DFT results

| Compound | Space group | Case | Theory | Remark | Result |
|---|---|---|---|---|---|
| gallium oxide (GaO) | Pnnm | - | DFT-r2SCAN | - | net magnetic moment 0.00 μB per atom |
| francium lanthanum silver bromide (Fr₂LaAgBr₆) | Fm3̄m | - | r2SCAN+rVV10 | - | volume 37.4 Å³ per atom |
| KRaGdWO6 | F-43m | - | DFT-r2SCAN | - | site moments (Gd) 6.85 μB |
| alpha-HIO₃ | - | neutral I monovacancy, I-rich limit | r2SCAN+rVV10 | - | formation energy 3.25 eV |
| D022 VPt₃ | - | +0.75% uniaxial deformation along [110] | DFT-HSE06 | - | lowest optical phonon at the zone centre (negative if imaginary) 87.69 cm⁻¹ |
| cesium thallium yttrium sulfide (CsTlY₂S₄) | P6̄m2 | at T = 600 K | r2SCAN+rVV10 | - | lattice thermal conductivity (a) 1.6 W/(m K); lattice thermal conductivity (b) 1.6 W/(m K); lattice thermal conductivity (c) 0.70 W/(m K) |
| BaMgAuGa2 | Imm2 | - | DFT-r2SCAN | - | field gradient Vzz (Ba) 7.33 ×10²¹ V/m²; field gradient's asymmetry (Ba) 0.46; quadrupole coupling size (Ba) 41.8 MHz; highest NQR line (Ba) 21.7 MHz; field gradient Vzz (Mg) 0.15 ×10²¹ V/m²; field gradient's asymmetry (Mg) 0.28 |
| Pu(OH)2Cl | P21/m | - | r2SCAN+U | - | energy above hull 0.0 meV/atom; density 6.83 g/cm³ |
| CsAsSe₂ | Pbca | Ni-on-As substitution | DD-RSH-CAM | further charges may be stable | transition level above valence band (+1/-1) 0.33 eV; transition level below conduction band (+1/-1) 2.18 eV |
| calcium nickel tantalum nitride (CaNiTa₂N₄) | Cmcm | - | DFT-r2SCAN | - | mean Bader basin volume (Ca) 11.0 Å³; mean Bader basin volume (Ni) 9.3 Å³; mean Bader basin volume (Ta) 10.2 Å³; mean Bader basin volume (N) 12.0 Å³ |
| R3̄ Pd₂₀Te₇(101̄1)/Pm3̄m YPt₃(111) | - | - | r2SCAN+rVV10 | - | work of separation 2.74 J/m²; shortest distance across 2.61 Å; contact potential 0.49 eV |
| intermetallic TiMn₂ | P6₃/mmc | - | DFT-r2SCAN | - | absorption of a small sphere in water (400 to 700 nm) 11 μm²/μm³; absorption of a small sphere in water (700 to 1350 nm) 3.4 μm²/μm³ |
| Y2CuGe4O12 | P-1 | - | DFT-r2SCAN | - | elastic constant (C24) -18.6 GPa; elastic constant (C25) -8.8 GPa; elastic constant (C26) -2.5 GPa; elastic constant (C34) -24.6 GPa; elastic constant (C35) -10.6 GPa; elastic constant (C36) -38.2 GPa |
| La2TiN3 | C2/c | - | DFT-HSE06 | - | computed band gap 0.00 eV |
| Cu2TeCl2 | P-1 | - | r2SCAN+rVV10 | - | energy above hull 21 meV/atom; cohesive energy 3.19 eV/atom; density 5.09 g/cm³; formation energy with spin-orbit coupling -0.511 eV/atom |
| barium calcium germanide (BaCa₂Ge₄) | Immm | - | DFT-r2SCAN | - | states at the Fermi level per eV per atom of its element (Ba 5d) 0.26; states at the Fermi level per eV per atom of its element (Ca 3d) 0.34; states at the Fermi level per eV per atom of its element (Ge 4s) 0.054; states at the Fermi level per eV per atom of its element (Ge 4p) 0.34 |